With r2SCAN+rVV10, we obtain for ZnIr2Te4 in Fd-3m (at 300 K) a frequency below which heat is carried in 100 nm grains (50%) of 54 cm-1 and a frequency below which heat is carried in 100 nm grains (90%) of 136 cm-1.
Calculations on SmSnF7 in P2_1/c (at 600 K) with r2SCAN meta-GGA yield a frequency below which heat is carried in 100 nm grains (50%) of 43 cm-1 and a frequency below which heat is carried in 100 nm grains (90%) of 174 cm-1.
Calculations on CdSeO4 in Pmn2_1 (at 300 K) with r2SCAN meta-GGA yield a frequency below which heat is carried in 100 nm grains (50%) of 55 cm-1 and a frequency below which heat is carried in 100 nm grains (90%) of 131 cm-1.
With r2SCAN+U, we obtain for ZnCoGeO4 in P4_122 (at 600 K) a frequency below which heat is carried in 100 nm grains (50%) of 79 cm-1 and a frequency below which heat is carried in 100 nm grains (90%) of 192 cm-1.
Calculations on BaB2S6 in Cmce (at 600 K) with r2SCAN meta-GGA yield a frequency below which heat is carried in 100 nm grains (50%) of 69 cm-1 and a frequency below which heat is carried in 100 nm grains (90%) of 298 cm-1.
Calculations on LaMnOSe2 in C2/m (at 600 K) with r2SCAN meta-GGA yield a frequency below which heat is carried in 100 nm grains (50%) of 65 cm-1 and a frequency below which heat is carried in 100 nm grains (90%) of 136 cm-1.
Calculations on AgNbS3 in Cmcm (at 300 K) with r2SCAN meta-GGA yield a frequency below which heat is carried in 100 nm grains (50%) of 134 cm-1 and a frequency below which heat is carried in 100 nm grains (90%) of 247 cm-1.
With r2SCAN+rVV10, we obtain for ZnInAsTe in R3m (at 600 K) a frequency below which heat is carried in 100 nm grains (50%) of 46 cm-1 and a frequency below which heat is carried in 100 nm grains (90%) of 99 cm-1.